compound	space group	functional	result
Rh2Bi2SeS	P21	r2SCAN+SOC	volume of the conventional unit cell 246.0 Å³; number of formula units Z 2; volume per atom 20.50 Å³
trigonal BInSb$_{2}$	P3m1	PBE+D3(BJ)	unit cell volume (Z = 1) 102.8 Å³; volume per atom 25.71 Å³